Computed values

## NiRhPdPt (space group I-4m2)
r²SCAN results
net moment per formula unit: 2.85 μB